Calculated properties

Formula  Symmetry  Functional  g(E_F) [per eV per atom]
Ti2WFe  P4/mmm  DFT-r2SCAN  1.05
Y2NiAu3Ga4  P-4m2  DFT-r2SCAN  0.50
Mg2Co5P3  Cmc2_1  DFT-r2SCAN  0.29
SrCoRhGe2  I-4m2  DFT-r2SCAN  0.29
Y2CuGe4  Amm2  DFT-r2SCAN  0.27
Ti2AlGe3  Amm2  DFT-r2SCAN  0.30
Y3ScSb4  Cmmm  r²SCAN+rVV10  0.13
Ni2Zn  C2/m  DFT-r2SCAN  0.65
Sr6Ga3O  Cmc2_1  DFT-r2SCAN  0.34
HfPdSi  P-62m  DFT-r2SCAN  0.36
MgCu5  Cmmm  DFT-r2SCAN  0.29
Ag5Zn  P4/mmm  DFT-r2SCAN  0.25
La6Co2Pd  P-31m  r²SCAN+rVV10  1.03
Ti3NbIn2C2  P3m1  DFT-r2SCAN  0.29
La2Ni3AuGe4  P-4m2  DFT-r2SCAN  0.51
TiCoPt6  P4/mmm  DFT-r2SCAN  0.72